{"formula": "YP3O9", "sg": "Cc", "xc": "DFT-r2SCAN", "remark": "signs depend on the cell's orientation", "r42 Pockels coefficient [pm/V]": -0.90, "r23 Pockels coefficient [pm/V]": -0.82, "r11 Pockels coefficient [pm/V]": -0.45, "r33 Pockels coefficient [pm/V]": 0.40, "r13 Pockels coefficient [pm/V]": 0.34, "r21 Pockels coefficient [pm/V]": -0.21}